Simulation summary

potassium tritelluride in Pnma, Sr-for-K substitution, 1/16 substitution
functional: r²SCAN+D3(BJ)
substitutional energy: -1.16 eV

6H-zinc selenide in P6_3mc, n-type conduction
functional: HSE06 + SOC
Seebeck coefficient at 900 K and a carrier concentration of 1e+18 cm⁻³: -385 μV K⁻¹
Seebeck coefficient at 900 K and a carrier concentration of 1e+19 cm⁻³: -199 μV K⁻¹
Seebeck coefficient at 900 K and a carrier concentration of 1e+20 cm⁻³: -63 μV K⁻¹